- LiBi3O8 (space group Immm): r2SCAN+rVV10 cell volume V 308.2 Å³, number of formula units Z 2, volume per atom 12.84 Å³
- Ag4In3SbO4S4 (space group I4mm): PBEsol cell volume V 519.4 Å³, number of atoms in the cell 32
- HfTaCSb (space group P63mc): BEEF-vdW cell volume V (Z = 2) 133.6 Å³, volume per atom 16.70 Å³
- K2PbF6 (space group P-31c): PBEsol cell volume V 355.1 Å³, number of formula units Z 2